Simulation summary

compound; symmetry; theory; atomic volume [A^3/atom]
LaZr; Pbcm; r2SCAN meta-GGA; 31